Simulation summary

DFT-r2SCAN predicts that Zn3InAlSe6 [R3, #146] has a volume of the unit cell (hexagonal axes) of 817.9 Å³ and a number of formula units Z of 3.
r2SCAN+rVV10 predicts that NaPbCl3 [Pnma, #62] has a conventional cell volume of 484.2 Å³ and a number of atoms in the cell of 20.
DFT-r2SCAN predicts that ZrAl4C4 [P-3m1, #164] has a unit cell volume of 212.0 Å³ and a number of formula units Z of 2.
DFT-r2SCAN gives Ru2HfIn [P4/mmm] a unit cell volume of 65.88 Å³ and a number of formula units Z of 1.
MACE-MPA-0+D3(BJ) (machine-learned potential) gives C6H6Br2N2O [P-1, #2] (remark: doubtful: it relaxed to a cell whose proportions differ from the given one's by over 8%) a unit cell volume of 437.0 Å³ and a number of atoms in the cell of 34.
DFT-r2SCAN predicts that Mg3Mn4S8 [C2/m] has a unit cell volume of 541.5 Å³ and a number of atoms in the cell of 30.
DFT-r2SCAN predicts that Ca2GaSi3 [P3m1, #156] has a unit cell volume of 126.1 Å³ and a number of formula units Z of 1.
r2SCAN+rVV10 predicts that C16H12F2N2O2 [P-1] has a volume of the conventional unit cell (68 atoms) of 665.0 Å³.
r2SCAN+U gives Cs2AgCeCl6 [Fm-3m, #225] a unit cell volume of 1306 Å³, a number of formula units Z of 4 and a volume per atom of 32.66 Å³.
DFT-r2SCAN gives BaO [P63/mmc, #194] a cell volume V of 252.8 Å³ and a number of formula units Z of 6.
DFT (LDA) predicts that Sn3ZnO4 [Amm2, #38] has a volume of the unit cell of 266.9 Å³ and a number of formula units Z of 2.
rMS-RPBEl gives orthorhombic OsB2 [Pmmn, #59] a unit-cell volume of 55.00 Å³ and a number of atoms in the cell of 6.
revTPSS gives NiO [R-3m, #166] a cell volume V (hexagonal axes, 6 atoms) of 53.98 Å³.
DFT-r2SCAN gives elpasolite Cs2KCoF6 a volume of the unit cell of 698.4 Å³ and a number of formula units Z of 4.
DFT-r2SCAN gives CuGeSiP3 [Cc, #9] a cell volume of 442.1 Å³ and a number of formula units Z of 4.
PET-OMat-S (machine-learned potential) gives α-BiFeO3 (remark: not the ground state) a unit cell volume (hexagonal axes, Z = 6) of 388.0 Å³.